{"formula": "Cs3MoF6", "sg": "I4/mmm", "xc": "r2SCAN+U", "Nv at room temperature [cm⁻³]": 1.1e+21, "spacing between the uppermost valence band and the next one of like spin [eV]": 0.14}
{"formula": "GdCoOsSi2", "sg": "I-4m2, tetragonal", "xc": "r²SCAN", "formation energy [eV atom⁻¹]": -0.74}